Calculated properties

We ran r2SCAN with HSE06 band edges on Cl_{O} in lutetium pyrosilicate (Lu₂Si₂O₇) [C2/m, no. 12] (8j site at (0.24, 0.15, 0.22)) and found that its ZPL position for hole capture by a center of charge -1 is 4.58 eV, its Franck-Condon shift dFC for capture of a hole by a center of charge -1 is 1.36 eV, its average vibrational quantum for hole capture by a center of charge -1 is 70 meV, its lower bound on the Huang–Rhys factor S for hole capture in charge state -1 is 19.5 and its free-to-bound emission peak (radiative hole capture, initial q = -1) is 3.22 eV.
We ran r2SCAN with HSE06 band edges on Ni_{Zn} in Zn₃TeS₂ [Cc, no. 9] (4a site at (0.04, 0.4, 0.03)) and found that its ZPL position for hole capture by a center of charge -1 is 1.70 eV, its Franck-Condon shift dFC for capture of a hole by a center of charge -1 is 0.20 eV, its average vibrational quantum for hole capture by a center of charge -1 is 24 meV, its lower bound on the Huang–Rhys factor S for hole capture in charge state -1 is 8.4, its classical activation energy for non-radiative capture of a hole by the defect with charge -1 is 2.81 eV and its free-to-bound emission peak (radiative hole capture, initial q = -1) is 1.50 eV.
When Ca vacancy in CaY2S4 [Pnma] is calculated with r2SCAN with HSE06 band edges (remark: further charges may be stable), the zero-phonon line for electron capture in charge state +2 is 1.49 eV and the classical activation energy for non-radiative electron capture by a centre of charge +2 is 0.01 eV.
When Mo on Nb's site in Nb2P4O15 [P21] (site 2a at 0.22 0.98 0.9) is calculated with r2SCAN with HSE06 band edges (remark: Its formation energy is below zero at every Fermi level, so either the crystal takes up this defect in bulk, or a competing phase that would limit it isn't listed), the ZPL position for hole capture by a center of charge 0 is 2.79 eV, the Franck-Condon shift dFC for capture of a hole by a center of charge 0 is 0.98 eV, the average vibrational quantum for hole capture by a center of charge 0 is 110 meV, the lower bound on the Huang–Rhys factor S for hole capture in charge state 0 is 8.9, the classical activation energy for non-radiative capture of a hole by the defect with charge 0 is 0.84 eV and the free-to-bound emission peak (radiative hole capture, initial q = 0) is 1.81 eV.